orthorhombic Br1 F1 H2 Si1 (space group Cmc2<sub>1</sub>)
functional: rev-vdW-DF2
ΔE<sub>f</sub>: -0.97 eV per atom

monoclinic B4 Co1 Fe2 Mn1 (space group Pm)
functional: PBE
density ρ: 6.97 g/cm^3
decomposition energy ΔE<sub>d</sub> (compound minus competing phases): 18 meV per atom
cohesive energy (E<sub>coh</sub>): 5.86 eV per atom
density of states at the Fermi level: 0.63 per eV per atom